| Formula | Space group | System | Theory | Remark | Result |
|---|---|---|---|---|---|
| LuCoNiAs2 | P4/nmm | - | DFT-PBEsol | - | near-Fermi-level density of states (DOS, window half-width ≈ 0.2 eV) 0.498 states/eV per atom |
| SrGa2SnO6 | R-3, no. 148 | - | DFT-r2SCAN | - | Sn 5p orbital occupancy per atom 0.9; band center ε_5p − E_VBM of occupied Sn states -3.05 eV; O 2p orbital occupancy per atom 5.0; band center ε_2p − E_VBM of occupied O states -1.67 eV |
| Na2BeTe2 | Ibam, no. 72 | - | r2SCAN+rVV10 | - | Na-site Vzz 0.41 ×10²¹ V/m²; sodium electric field gradient (EFG) asymmetry parameter 0.98; unsigned quadrupole coupling constant (QCC) of Na 1.03 MHz; highest Na NQR frequency 0.589 MHz; Be-site Vzz 0.045 ×10²¹ V/m²; beryllium electric field gradient (EFG) asymmetry parameter 0.73 |
| V2Pd9Sn | P4/mmm, no. 123 | - | DFT-r2SCAN | - | computed band gap with SOC 0.00 eV |
| wurtzite-stannite Cu2CdGeS4 | Pmn21 | Cu 2p3/2 core level | DFT-HSE06 | - | binding energy below the valence band edge 929.46 eV |
| Y2Fe2CSi2 | C2/m | at 6 GPa | DFT-r2SCAN | - | min. optical phonon freq. at Γ (imag. as negative) 157.1 1/cm |
| KTlS5 | Cm, no. 8 | cell parameters taken from RbTlS5 | DFT-r2SCAN | - | computed lowest direct band-gap energy E_dir 1.985 eV |
| ordered PbSnS0.5Te1.5 | P4mm, no. 99 | - | DFT-PBEsol | doubtful | k at 589 nm 5.004 |